DFT results

CoHf2N2 (I4/mmm) by DFT-r2SCAN => unit-cell volume 116.6 Å³, number of atoms in the cell 10
CsAuSe (Cmcm) by r2SCAN+rVV10 => unit-cell volume 418.1 Å³, number of formula units Z 4
niningerite (magnesium monosulfide) by PET-OMAD-S (machine-learned potential) => unit-cell volume 138.8 Å³, number of atoms in the cell 8
Mn2IrO6 (P-421m) by r2SCAN+U => unit-cell volume 699.8 Å³, number of formula units Z 8, volume per atom 9.720 Å³
V4WOs (Cmmm) by DFT-r2SCAN => unit-cell volume 163.7 Å³, number of formula units Z 2
Ti6BSnSi (P-6) by DFT-PBEsol => unit-cell volume (Z = 1) 137.7 Å³
Ta2Se5 (C2/m) by vdW-DF-cx => unit-cell volume (14 atoms) 313.4 Å³
BaMnIrAs2 (I-4m2) by DFT-PBE => unit-cell volume 215.5 Å³, number of atoms in the cell 10
Ge2SnSiO8 (Pm) by rigid-ion Morse (force field) => unit-cell volume 116.7 Å³, number of formula units Z 1
Ba3Sr3Zn2 (Immm) by DFT-r2SCAN => unit-cell volume 725.1 Å³, number of formula units Z 2
Sc2C (discandium carbide) (I41/amd) by MACE-MPA-0 (machine-learned potential) => unit-cell volume 206.7 Å³, number of formula units Z 4
CsZnP (P63/mmc) by WC => unit-cell volume (Z = 2) 164.4 Å³
Al2PAs (P3m1) by PET-OMAD-S (machine-learned potential) => unit-cell volume 86.55 Å³, number of formula units Z 1, volume per atom 21.64 Å³
La3NdO4Se3 (Amm2) by DFT-r2SCAN => unit-cell volume 459.6 Å³, number of atoms in the cell 22
WAl (P4/mmm) by HSEsol => unit-cell volume (2 atoms) 30.02 Å³
Fe2PtCo4Ni2 (C2/m) by DFT-PBEsol => unit-cell volume (18 atoms) 201.0 Å³, volume per atom 11.17 Å³